Simulation summary

[r²SCAN] AuCNS (P63mc): cell volume V (8 atoms) = 168.5 Å³, volume per atom = 21.07 Å³
[MACE-MPA-0 (machine-learned potential)] NbMo8 (I4/mmm): cell volume V = 287.2 Å³, number of formula units Z = 2, volume per atom = 15.96 Å³
[r²SCAN] Sc4CSe3 (I4/mmm): cell volume V = 300.4 Å³, number of formula units Z = 2
[MS-B86bl] Ca4Pt3 (R-3m): cell volume V (hexagonal axes, Z = 3) = 517.7 Å³
[HSE] Cd3FeCu2O6 (C2/m) (remark: doubtful): cell volume V (24 atoms) = 282.6 Å³, volume per atom = 11.78 Å³
[N12] TiNb5Ir2 (P-4m2): cell volume V (Z = 1) = 132.0 Å³
[r²SCAN] Ta12Re4PdSe2 (I4/mmm): cell volume V (38 atoms) = 665.8 Å³
[GGA-PBEsol] WNbRuNi (P-1): cell volume V = 56.49 Å³, number of atoms in the cell = 4